DFT results

P-3m1 CaCd2Sb2(0001) on Fm-3m Li2O(111) by r²SCAN+rVV10 with HSE06 band edges => barrier height for holes going from the film to the substrate 2.30 eV, barrier height for electrons going from the substrate to the film -3.79 eV
Mg2ZnP2 in P3m1, #156, aluminum incorporated on the magnesium sublattice (AlMg), 1a position with (x, y, z) = (0, 0, 0) by DD-RSH-CAM => (+1/0) defect level above the top of the valence band 1.76 eV, (+1/0) defect level below the bottom of the conduction band 0.00 eV